First-principles data

PET-OMat-S (machine-learned potential) predicts that H4CrNBr3 in P63 has a frequency of the lowest Γ-point optical mode (negative values denote imaginary frequencies) of -48.53 cm-1.
r²SCAN+rVV10 predicts that Bi$_2$AlS$_4$I in C2/m has a Bader partial charge averaged over Bi sites of 1.33 e, a Bader partial charge averaged over Al sites of 2.33 e, a Bader partial charge averaged over S sites of -1.12 e and a Bader partial charge averaged over I sites of -0.53 e.
r²SCAN predicts that Zr$_2$Co$_2$Pt in P4/mbm has a worst-axis resistivity scaling figure of merit ρ$_0$ × λ of 14.5 ×10⁻¹⁶ Ω m² and a spin polarization P of the electric current of 13 %.
r²SCAN gives LaRhPdAu in Pmmm a reflectance at 450 nm of 49 %, a reflectance at 550 nm of 50 %, a reflectance at 633 nm of 52 % and a reflectance at 650 nm of 51 %.
r²SCAN+U gives Cu2InCrO4 in P-3m1 (at 600 K) a lattice thermal conductivity κ$_L$ in the a direction of 12 W/(m K), a lattice thermal conductivity κ$_l$ in the b direction of 12 W/(m K) and a c-axis lattice thermal conductivity of 16 W/(m K).
GGA-PBEsol predicts that a Pt substitutional on Zn (Pt$_{\mathrm{Zn}}$) in orthorhombic perovskite ZnGeO$_3$ (1 out of 8) has a substitutional energy of 4.8 eV.
TASK gives Li$_2$CaAsP in Fmm2 (Fmm2-type ordering) a calculated energy gap of 0.4 eV.
N12 predicts that Mn substituting for Al in Ti2AlC MAX phase in P63/mmc (12.5% Mn) has a density of states within about 0.4 eV of the Fermi energy of 0.530 states/eV per atom, a spin polarization near E$_F$ of -2.09 %, a total spin moment per cell of 3.308 Bohr magnetons and a highest spin moment of any atom of 3.270 Bohr magnetons.
r²SCAN with spin–orbit coupling predicts that příbramite (CuSbSe$_2$) in Pnma (remark: The undoped crystal's own electrons and holes change the coefficient by 10 μV/K or more up to 10¹⁸ per cm³ at 600 K and up to 10²⁰ at 900 K, and the second set's often at heavier doping and lower temperature too. Those values, of which some even have their sign reversed, hang on the gap, and on giving electrons and holes the same relaxation time. r2SCAN usually makes a gap too narrow) has a σ/τ (undoped, 600 K) of 0.021 ×10¹⁸ per Ω m s and a σ/τ (undoped, 900 K) of 0.35 ×10¹⁸ per Ω m s.
r²SCAN with spin–orbit coupling predicts that Sr$_2$MgP$_2$ in Cmc2$_1$ has an energy separation of the spin-split valence bands of 0.00 meV, a valence-band spin-splitting coefficient α of 0.22 eV Å and a spin-orbit-induced spin splitting in the conduction band of 0.00 meV.
r²SCAN predicts that VAg$_2$Au$_8$ in P-1 has a V 3d orbital occupancy per atom of 3.8, an occupied V 3d band centre relative to E$_F$ of -1.38 eV, an Ag 4d orbital occupancy per atom of 9.9, an occupied Ag 4d band centre relative to E$_F$ of -4.63 eV, an Au 5d orbital occupancy per atom of 9.8 and an occupied Au 5d band centre relative to E$_F$ of -4.42 eV.
r²SCAN with HSE06 band edges gives a S-on-Zn antisite defect (S$_{\mathrm{Zn}}$) in Cd$_3$ZnS$_4$ in P-43m a (-1/-2) CTL above the VBM of 2.09 eV and a (-1/-2) CTL below the CBM of 0.24 eV.
GGA-PBEsol gives Rb2LiIrBr6 in P-3m1 (-2.4% biaxial strain in the (11-20) plane) a volume per atom of 29 Å³/atom.
r²SCAN predicts that CdZnF$_4$ in I4$_1$/a has an electron effective mass m* of 0.43 m₀.
Measurements on Sr2Fe2O5 (Pnma) find an ordered moment of 4.5 μB (for Fe, 77 K). r²SCAN+U predicts that Sr$_2$Fe$_2$O$_5$ in Ima2 has a largest site-resolved magnetic moment of 3.89 Bohr magnetons, a magnetization of 0.00 T and a ferromagnetic stabilization energy relative to the lowest competing magnetic order of -238.4 meV per magnetic atom.
r²SCAN gives CaLaY in P4/nmm a modulus of rigidity of 15.6 GPa, a tensile modulus of 38.7 GPa, a negative ratio of transverse to axial strain of 0.24, a calculated density of 3.87 g/cm^3, an incompressibility K of 24.8 GPa and a universal anisotropy index A^U of 1.1.
r²SCAN+rVV10 gives AlAs(110) on GaP(110) an interface separation energy of 2.06 J m-2, a minimum distance across the interface d$_{min}$ of 2.36 angstrom and an interfacial dipole energy of -0.155 eV.
r²SCAN+U+rVV10 gives KBiVCl$_6$ in P-31c a band center ε_3d − E$_{VBM}$ of occupied V states of -0.93 eV, a Cl 3p orbital occupancy per atom of 5.5 and a band center ε_3p − E$_{VBM}$ of occupied Cl states of -3.59 eV.
DFT-LDA gives Pd2AgSn in Fm-3m a density of states within about 0.2 eV of the Fermi energy of 0.397 states/eV per atom and a ⟨v$_F$⟩ of 9.064 10⁵ m/s.
r²SCAN predicts that Mg$_2$Au$_8$Ga in Immm has a bare conduction-electron plasma energy E$_p$ of 6.56 eV, a lowest principal unscreened plasma frequency of 5.44 eV, a plasmonic quality factor −ε$_1$/ε$_2$ at 633 nm of 1.1, a solar absorptance of an opaque sample of 24 %, a T$_{lum}$ (film thickness 10 nm) of 28 % and a width of the hyperbolic region of 0.00 eV.
TPSSh gives AgAlSeTe in I212121 a calculated energy gap of 1.9 eV.
r²SCAN with HSE06 band edges predicts that interstitial O in PrBO3 in Pnma (remark: further charges may be stable) has an unpaired electron count at charge +1 of 1, an unpaired electron count at charge 0 of 0.00 and an unpaired electron count at charge -2 of 0.00.
r²SCAN+rVV10 gives Y$_3$Ag$_4$ScS$_8$ in R-3m an electron DOS effective mass of 2.1 m₀, an effective density of states in the conduction band at 300 K of 7.5e+19 cm^-3, an energy separation between the two lowest conduction bands of 0.00 eV, a hole effective mass of 0.71 m₀, a m$_h$* (DOS) of 2.7 m₀ and an effective DOS N$_v$ (T = 300 K) of 1.1e+20 cm^-3.
r²SCAN gives W$_6$Mn$_{23}$ in P1 a volume per atom of 14 Å³/atom.